First-principles data

Compound; Symmetry; Case; Theory; ML force field W_adh for the interface with Mg(0001) (MLFF-optimised structure, not re-optimised by DFT) [J/m²]; Wetting ratio with the magnesium (0001) surface predicted by a machine-learning force field on a geometry optimised by that force field and not by DFT
Sc3GaN; Pm-3m; partner: Mg(0001), face: (1 0 0); a learned potential, on a structure that it relaxed and DFT didn't; 1.38; 1.07